formula & space group & functional & result \\
\hline
CuAg₂SbTe₄ & Cmmm, No. 65 & MACE-MPA-0 (machine-learned potential) & volume of the unit cell 410.5 Å³; number of formula units Z 2 \\
CdZnSeTe & R3m, No. 160 & DFT (LDA) & volume of the unit cell (hexagonal axes) 330.5 Å³; number of formula units Z 3 \\